| Compound | Symmetry | Case | Theory | Result |
|---|---|---|---|---|
| cation-ordered rock-salt trilithium niobate | - | negative charge carriers (e⁻) | r2SCAN with spin–orbit coupling | 300 K Seebeck coefficient when doped to 1e+18 carriers per cubic centimeter -636 μV K⁻¹; 300 K Seebeck coefficient when doped to 1e+19 carriers per cubic centimeter -438 μV K⁻¹; 300 K Seebeck coefficient when doped to 1e+20 carriers per cubic centimeter -245 μV K⁻¹; 300 K Seebeck coefficient when doped to 1e+21 carriers per cubic centimeter -88 μV K⁻¹ |
| RbPbTiTaS<sub>6</sub> | P2<sub>1</sub>/m, No. 11 | - | r2SCAN with the gap of HSE06, with independent particles | film k at 248 nm 1.40; film refractive index at 248 nm 2.51 |